Calculated properties

| Crystal | Space group | Functional | Result | measured |
|---|---|---|---|---|
| tetragonal Cl1 F2 Sc1 | P4/mmm, tetragonal | DFT (r2SCAN) | total magnetic moment per atom 0.00 μB per atom | - |
| trigonal O2 Os1 | P-31m, trigonal | DFT (PBEsol) | theoretical density 11.88 g/cc; N(EF) 0.82 per eV per atom | O2 Os1 (tetragonal, P42/mnm): density 11.37 g/cm³ (294 K) |